Computed values

PET-OMAD-S (machine-learned potential) predicts that Mg2CdAsCl3 in P4/mmm has a volume of the conventional unit cell (Z = 1) of 153.0 Å³.
hybrid DFT (HSE06) predicts that Ba3SrCu2O4Se2 in I4mm has a conventional cell volume of 468.2 Å³, a number of formula units Z of 2 and a volume per atom of 19.51 Å³.
r²SCAN+rVV10 gives tetragonal Ga₂MgTe₄ in I4̄ a unit-cell volume (14 atoms) of 446.5 Å³ and a volume per atom of 31.89 Å³.
DFT-PBE gives cubic Pt₂Li in Fd3̄m a volume of the conventional unit cell (Z = 8) of 410.5 Å³.